K<sub>2</sub>GeTe<sub>4</sub> (No. 14)
functional: r²SCAN+rVV10
average electron effective mass: 0.72 m_0

MgNi2O3(O2) (Cmcm)
functional: DFT-r2SCAN
remark: the magnetic order is undecided
total magnetic moment per atom: 0.4 μB per atom

Cu2MnO4 (I41/amd)
functional: r²SCAN+U
occupation n_3d per Cu atom: 9.1
band center ε_3d − E<sub>VBM</sub> of occupied Cu states: -4.11 eV
occupation n_3d per Mn atom: 5.1
band center ε_3d − E<sub>VBM</sub> of occupied Mn states: -2.64 eV
occupation n_2p per O atom: 5.0
band center ε_2p − E<sub>VBM</sub> of occupied O states: -3.49 eV

Mn<sub>2</sub>Co<sub>4</sub>GaSi (0001) surface (No. 166), outermost layer Co, subsurface Mn and, on the other side, outermost layer Ga, subsurface Co
functional: DFT-r2SCAN
avg. surface energy γ<sub>s</sub>: 2.73 J m⁻²
mean tensile surface stress τ (in-plane average): 1.3 N/m

KHgF6 (P-1)
functional: DFT-HSE06
largest magnitude of the magnetisation integrated over one F-centred atomic sphere: 0.32 Bohr magnetons
largest magnitude of the magnetisation integrated over one Hg-centred atomic sphere: 0.21 Bohr magnetons

Ni<sub>2</sub>FeGeO<sub>6</sub> (No. 1)
functional: r²SCAN+U and HSE06
remark: signs depend on the cell's orientation
piezoelectric coefficient d<sub>21</sub>: 3.0 pC/N
piezoelectric coefficient d<sub>22</sub>: -4.0 pC/N
piezoelectric coefficient d<sub>23</sub>: -0.2 pC/N
piezoelectric coefficient d<sub>24</sub>: 6.9 pC/N
piezoelectric coefficient d<sub>25</sub>: -1.4 pC/N
piezoelectric coefficient d<sub>26</sub>: 0.0 pC/N

CrMn6Co5 (Cmmm)
functional: DFT-r2SCAN
average volume per atom: 12 Å^3/atom

carborundum (No. 164), temperature: 900, bands: hse06, carriers: holes, doping: 19
functional: AMSET without the carriers' screening of phonons (r²SCAN's bands fitted to HSE06's, with spin-orbit coupling)
AMSET hole drift mobility at T = 900 K: 17 cm² V⁻¹ s⁻¹
AMSET-calculated p-type mobility at 900 K along the axis with the second-highest mobility: 26 cm² V⁻¹ s⁻¹
relative contribution of polar optical phonons to hole scattering in the pure crystal at 900 K: 82 %
polar optical phonon scattering rate of holes in the pure crystal at 900 K: 76.5 per ps
μ<sub>p</sub> from AMSET at 900 K and 10¹⁹ holes/cm³: 12 cm² V⁻¹ s⁻¹
hole conductivity σ<sub>p</sub> from AMSET (10¹⁹ holes/cm³, 900 K): 20 S/cm

BaMn<sub>6</sub>O<sub>12</sub> (No. 12)
functional: r²SCAN+U
electron effective mass along b: 4.3 m_0
electron effective mass along a: 9.7 m_0
electron effective mass perpendicular to the ab plane: 39 m_0

Tl4HgPu3O12 (C2/m)
functional: r²SCAN+U
saturation magnetic polarisation J<sub>s</sub>: 0.21 T

KTl<sub>2</sub>VS<sub>4</sub> (No. 31)
functional: r²SCAN+rVV10
average volume per atom: 30 Å^3/atom

Ca<sub>2</sub>Pd (No. 62)
functional: DFT-r2SCAN
Drude plasma energy ħΩ_p: 3.09 eV
root mean square (RMS) electron velocity on the Fermi surface: 4.70 ×10⁵ m/s
figure of merit ρ<sub>0λ</sub>: 25.1 ×10⁻¹⁶ Ω m²
lowest free-carrier plasma energy: 3.02 eV
largest principal plasma frequency: 3.15 eV
ρ × λ (best axis): 24.0 ×10⁻¹⁶ Ω m²

MgNiPtAl (No. 216)
functional: DFT-r2SCAN
remark: metallic, and in good metals electrons carry most of the heat
B/G: 4.11
longitudinal wave velocity: 4.69 km s⁻¹
transverse sound velocity: 2.01 km s⁻¹
average speed of sound: 2.27 km s⁻¹
θ<sub>Debye</sub>: 283 K
minimum lattice thermal conductivity κ<sub>min</sub>: 0.85 W/mK

NbRhPt4 (Cmmm)
functional: DFT-r2SCAN
imaginary part of the dielectric constant at a wavelength of 633 nm: 37

Ba<sub>3</sub>InAlSn<sub>2</sub> (No. 44)
functional: DFT-r2SCAN
L*: 73
a*: -2
CIELAB b* (+ yellow, − blue): -1
chroma in the CIE L*a*b* colour space: 2

Ta<sub>2</sub>C(0001) contact on ε-GaSe(0001)
functional: r²SCAN+rVV10 with HSE06 band edges
remark: this method failed a lab check: a barrier's change between two metals on one substrate
barrier height Φ<sub>Bn</sub>: 1.44 eV
barrier height Φ<sub>Bp</sub>: 0.34 eV

NbFe<sub>9</sub>Al<sub>2</sub> (No. 123)
functional: DFT-r2SCAN
L*: 83
a*: 1
CIELAB b* (+ yellow, − blue): 4
chroma in the CIE L*a*b* colour space: 5

Tl<sub>3</sub>Mn<sub>2</sub>CrS<sub>6</sub> (No. 12)
functional: DFT-r2SCAN
DOS at the Fermi level (SOC included): 0.34 per eV per atom

TaW (Fd-3m)
functional: DFT-r2SCAN
DOS at the Fermi level (SOC included): 0.77 per eV per atom
atomisation energy per atom including spin-orbit effects: 7.62 eV per atom

AgCrSnSe<sub>3</sub> (No. 63)
functional: DFT-HSE06
calculated minimum direct band gap: 1.39 eV
bandgap calculated with spin–orbit coupling (SOC): 0.97 eV

YIn<sub>3</sub>Te<sub>4</sub> (No. 166)
functional: r²SCAN+rVV10
average volume per atom: 32 Å^3/atom

Sc<sub>4</sub>C<sub>2</sub>Se (No. 63)
functional: DFT-r2SCAN
second-order elastic constant C<sub>11</sub>: 257 GPa
second-order elastic constant C<sub>12</sub>: 59.9 GPa
second-order elastic constant C<sub>13</sub>: 56.2 GPa
second-order elastic constant C<sub>22</sub>: 195 GPa
second-order elastic constant C<sub>23</sub>: 81.0 GPa
second-order elastic constant C<sub>33</sub>: 198 GPa

rock-salt europium monotelluride (No. 225), using the HSE06-relaxed structure
functional: r²SCAN with independent particles and HSE06's gap
high-frequency dielectric constant ε<sub>∞</sub>: 6.68
experiment: electronic permittivity = 5.92

ScCrF<sub>6</sub> (No. 225)
functional: DFT-HSE06
calculated electronic band gap: 5.5 eV